First-principles data

* ordered Hf$_{0.5}$Zr$_{0.5}$O$_{2}$ (Pc), gallium substitutional on hafnium adjacent to a titanium substitutional on hafnium, ordered alloy structure: HSE (remark: the host may rearrange around Ga_Hf–Ti_Hf(+1)) defect magnetic moment μ in the q = +1 state 2 μ_B
* HfO2 (Pca21), Al on Hf's site next to Ta on Hf's site: HSE (remark: some electrons of Al_Hf–Ta_Hf(-4) may be the host's own; Al_Hf–Ta_Hf(-4) may not be converged) defect magnetic moment μ in the q = -4 state 0 μ_B